Simulation summary

Crystal, Space group, System, Method, Remark, E_f [eV per atom], experiment
La3BiNTe, "P21/m, no. 11", -, r2SCAN+rVV10, -, -1.52, -
Fr3Am2Cl8, "P-1, no. 2", -, r2SCAN+rVV10, -, -2.39, -
Mn2Co3IrGa2, "P-4m2, no. 115", -, r²SCAN, -, -0.30, -
CeOs2Si2, "I4/mmm, no. 139", NM calculation, r²SCAN, -, -0.76, -
TaCoCu4, F-43m, -, HSE06, -, 0.29, -
Y4Mg3Ni, "P4/mmm, no. 123", -, r²SCAN, -, -0.14, -
Li3TaSSe3, "R3m, no. 160", -, PBEsol, -, -1.02, -
CoPdCu, "Imm2, no. 44", -, PBEsol, -, 0.09, -
Zr2Ag2Tl3Sn, "Fmmm, no. 69", -, PBEsol, -, -0.15, -
CaLaCu10, Pmmm, -, r²SCAN, -, -0.13, -
PbBi7O8Cl8, "Pmm2, no. 25", -, HSE06+D3, -, -1.29, -
MoRh3Pt4, I4/mmm, -, vdW-DF, doubtful: it includes the strain energy of another functional's geometry, -0.10, -
Ba2Au2HgH6, "C2/m, no. 12", -, r²SCAN, -, -0.36, -
Sr2CuIn3, "Cm, no. 8", -, r²SCAN, -, -0.45, -
V2MoTe6, C2/m, -, r2SCAN+rVV10, -, -0.34, -
RbWO2F3, "Imma, no. 74", -, r²SCAN, -, -2.79, -
Na3RuO4, "C2/m, no. 12", -, r²SCAN, -, -1.60, -
chromium(II) chloride (CrCl2), "Pnnm, no. 58", -, BEEF-vdW, -, -1.18, "formation enthalpy -94.5 kcal/mol (orthorhombic, 298 K)"
Sn3O4F4, P21/c, -, r2SCAN+rVV10, -, -2.21, -
RbIrPbH6, "P3m1, no. 156", -, r²SCAN, -, -0.20, -
MgZn2Te3, "P31, no. 144", -, r2SCAN+rVV10, -, -0.68, -
BaCuCrS3, Cmcm, -, r²SCAN, -, -1.31, -
I4BrCl, P1, -, HSE06+D3(BJ), -, -0.43, -
La3NiPt, "C2/m, no. 12", -, r²SCAN, -, -0.60, -
RaBeCl4, "Pnna, no. 52", -, r2SCAN+rVV10, -, -2.35, -
Y2CuIn3, "Cm, no. 8", -, r²SCAN, -, -0.52, -
anti-Ruddlesden–Popper Ca4As2O, "I4/mmm, no. 139", -, r²SCAN, -, -1.95, -
AgCu4Sn, "F-43m, no. 216", -, TM, -, -0.03, -
CdHg2Se3, "P3m1, no. 156", -, LDA, -, -0.30, -
lead hydroxyiodide (Pb(OH)I), "Pnma, no. 62", -, r²SCAN, -, -1.05, -
Mo2P3, "P-6m2, no. 187", -, LAK, -, -0.53, -
Cu3GeO2(PO4)2, P21/m, -, r²SCAN, -, -1.68, -